compound & symmetry & functional & result \\
\hline
LaHgAsO & P4/nmm & GGA-PBEsol & unit cell volume 159.6 Å³; number of atoms in the cell 8 \\
Zn$_2$Ge$_3$O$_8$ & Cc & r²SCAN & unit cell volume (52 atoms) 526.8 Å³ \\
LiAlMo$_4$O$_8$ & F$\bar{4}$3m & r2SCAN+U & unit cell volume 596.4 Å³; number of atoms in the cell 56 \\
Cu2VS4 & P-42m & HSE06+D3(BJ) & unit cell volume (7 atoms) 135.5 Å³; volume per atom 19.36 Å³ \\
Al$_3$Ga$_5$N$_4$P$_4$ & P1 & r²SCAN & unit cell volume (16 atoms) 242.7 Å³; volume per atom 15.17 Å³ \\
Mg$_2$BeN$_2$ & Ibam & HSEsol & unit cell volume (20 atoms) 179.0 Å³ \\
ScNi$_3$B & Pm$\bar{3}$m & r²SCAN & unit cell volume 58.40 Å³; number of formula units Z 1 \\
Ca3PCl3 & Pm-3m & r²SCAN & unit cell volume (7 atoms) 183.3 Å³ \\
AlTiTa & P4/nmm & MACE-MPA-0 (machine-learned potential) & unit cell volume (Z = 2) 103.6 Å³ \\
Li$_2$SnGeSe$_4$ & I$\bar{4}$2m & r²SCAN & unit cell volume 375.7 Å³; number of atoms in the cell 16; volume per atom 23.48 Å³ \\
SrSnTe$_2$ & R$\bar{3}$m & r2SCAN+rVV10 & unit cell volume (hexagonal axes, 12 atoms) 418.3 Å³ \\
Co$_3$Ge$_2$ & P$\bar{6}$m2 & SevenNet-0 (machine-learned potential) & unit cell volume 65.13 Å³; number of formula units Z 1 \\
C12H4CoS12 & P-1 & r2SCAN+rVV10 & unit cell volume (Z = 2) 864.8 Å³; volume per atom 14.91 Å³ \\
γ-germanium nitride & Fd$\bar{3}$m & vdW-DF2 & unit cell volume 616.6 Å³; number of formula units Z 8; volume per atom 11.01 Å³ \\
Co$_2$NI & P$\bar{4}$m2 & PET-MAD-S 1.6 (machine-learned potential) & unit cell volume 63.49 Å³; number of formula units Z 1 \\
SrMg5Se6 & C2/m & GGA-PBEsol & unit cell volume 523.8 Å³; number of formula units Z 2 \\
CsBa$_{12}$O$_{12}$ & Fmmm & r2SCAN+rVV10 & unit cell volume (100 atoms) 2613 Å³ \\
Na3NbO8 & I-42m & GGA-PBE & unit cell volume 313.1 Å³; number of atoms in the cell 24 \\
Cu2MgGeSe4 & I-42m & r²SCAN & unit cell volume (16 atoms) 361.9 Å³; volume per atom 22.62 Å³ \\
NiCu$_2$ & Immm & EAM (force field) & unit cell volume (6 atoms) 69.15 Å³; volume per atom 11.52 Å³ \\
BaZrSeS$_2$ & P4/mbm & r2SCAN+rVV10 & unit cell volume 257.7 Å³; number of atoms in the cell 10 \\
Eu$_5$Ru$_2$O$_{12}$ & C2/m & r²SCAN & unit cell volume (Z = 2) 524.8 Å³ \\
Pd$_2$InPb$_3$ & Fmm2 & r²SCAN & unit cell volume (24 atoms) 546.9 Å³ \\
CuAl2 & Immm & r2SCAN-L & unit cell volume 85.43 Å³; number of atoms in the cell 6; volume per atom 14.24 Å³ \\